Calculated properties

F6Rb2U (Cmcm)
functional: HSE06
smallest principal electron effective mass: 47 mₑ
density of states effective mass for electrons: 25 mₑ
conduction band effective density of states Nc at 300 K: 3.1e+21 per cm³
mh* in the lightest direction: 22 mₑ
hole DOS effective mass: 18 mₑ
hole effective density of states (Nv) at 300 K: 2e+21 per cm³